{"compound": "KCuCoCl5", "space_group": "C2/c", "method": "HSE06", "maximum absolute site-projected moment within Co spheres [μ_B]": 2.59, "maximum absolute site-projected moment within Cu spheres [μ_B]": 0.66, "maximum absolute site-projected moment within Cl spheres [μ_B]": 0.12}
{"compound": "LaTlSeTe(11-20) surface", "space_group": "#160", "system": "4.5 Å film", "method": "HSE06", "surface electron affinity χ [eV]": 2.55}
{"compound": "3C-SiC", "space_group": "#216", "system": "point defect Sn(Si), in the growth that favours it most", "method": "r2SCAN with HSE06 band edges", "formation energy (charge 0, Fermi level at VBM) [eV]": 2.47}
{"compound": "orthorhombic perovskite ScAlO3", "system": "point defect N(O), site 8d at 0.19 0.56 0.69, in the growth that favours it most", "method": "r2SCAN with HSE06 band edges", "remark": "further charges may be stable", "formation energy (charge +3, Fermi level at VBM) [eV]": -1.21, "formation energy (charge +2, Fermi level at VBM) [eV]": -0.04, "formation energy (charge +1, Fermi level at VBM) [eV]": 1.12, "formation energy (charge 0, Fermi level at VBM) [eV]": 2.56, "formation energy (charge -1, Fermi level at VBM) [eV]": 4.78}
{"compound": "InAs0.375Sb0.625/AlSb on AlSb(001)", "method": "HSE06 + spin-orbit coupling", "remark": "a layer has next to no gap", "ΔE_c (AlSb relative to InAs0.375Sb0.625) [eV]": 1.152, "ΔE_v (InAs0.375Sb0.625 relative to AlSb) [eV]": 0.419, "calculated band gap E_g of InAs0.375Sb0.625 [eV]": -0.027, "calculated band gap E_g of AlSb [eV]": 1.543}
{"compound": "MgNi2In", "space_group": "#194", "method": "r2SCAN", "ΔE_f [eV per atom]": -0.15}
{"compound": "SbTe3", "space_group": "#123", "system": "121Sb Mössbauer spectrum", "method": "r2SCAN+rVV10", "Sb isomer shift δ (vs. InSb) [mm/s]": -4.58, "quadrupolar coupling constant at the Sb nucleus [mm/s]": 0.20}
{"compound": "BaMg4Ga2Pb", "space_group": "#123", "method": "r2SCAN", "wavenumber of the lowest-lying optical phonon at the Brillouin zone centre (negative if imaginary) [cm-1]": 68.12}
{"compound": "ordered InTe0.5S2.5", "space_group": "#1", "method": "HSE06", "calculated E_g (direct) [eV]": 2.72}
{"compound": "ScPd2In7", "space_group": "I4/mmm", "method": "r2SCAN", "5p-projected electron count per In site in the occupied bands": 2.0, "normalized first moment of the occupied In 5p projected density of states about E_F [eV]": -3.38}
{"compound": "V3Zn(111) surface", "space_group": "#223", "method": "r2SCAN", "WF [eV]": 4.00}
{"compound": "Na2MnSnS4", "space_group": "#82", "system": "+1% biaxial strain in the (001) plane", "method": "SCAN+rVV10", "magnetization M [μB per atom]": 0.00}
{"compound": "MgNi2TeO6", "space_group": "#14", "method": "r2SCAN+U", "largest phonon frequency in the Brillouin zone [cm-1]": 802, "frequency of the highest longitudinal optical (LO) mode at the Γ point [cm-1]": 802, "centroid of the phonon DOS [cm-1]": 377, "T_D derived from the average phonon frequency [K]": 724, "largest phonon band gap [cm-1]": 29, "E_ZPE [meV atom⁻¹]": 70.2}
{"compound": "ZrNF", "space_group": "#14", "method": "Boltzmann equation in r2SCAN", "r2SCAN BTE coherent share of κ_lat at 300 K [%]": 6.90, "κ_L anisotropy (max/min) at 300 K from the r²SCAN phonon BTE": 2.01, "smallest eigenvalue of the κ_L tensor at 300 K (r2SCAN-BTE) [W/mK]": 4.59, "average phonon linewidth-to-frequency ratio at 300 K from the Boltzmann transport equation with r2SCAN [%]": 2.22, "orientation-averaged phonon thermal conductivity at 300 K from r²SCAN Boltzmann transport calculations [W/mK]": 7.09}
{"compound": "Cs3AuGe4", "space_group": "#59", "method": "HSE06", "calculated bandgap energy [eV]": 1.34}
{"compound": "MoS2", "space_group": "#194", "system": "point defect Nd(Mo)", "method": "r2SCAN+rVV10 with HSE06 band edges", "remark": "further charges may be stable; The perfect crystal gains by a distortion that a defect or a carrier set off in another calculation, so it is probably unstable at 0 K, and these numbers are for the undistorted form; 4f levels left out", "(0/-1) acceptor level above the valence band [eV]": 0.49, "(0/-1) acceptor level below the conduction band [eV]": 1.25}